formula & symmetry & system & theory & computed band-gap energy [eV] & observed \\
\hline
Mg2Cu3S4Te & R3m & -1.5% uniaxial strain along [0001] & r²SCAN-L & 0.0 & - \\
β-cristobalite SiO2 & I-42d, No. 122 & -0.8% biaxial strain in the (001) plane & PBEsol & 5.9 & unstrained SiO2 (phase not stated): band gap 9.0 eV (300 K) \\
beta-SrCN2 & - & +3.6% shear strain between [11-20] and [0001] & PBEsol & 3.2 & - \\
tetragonal CaMgAu5 & I-4m2, No. 119 & - & r2SCAN & 0.0 & - \\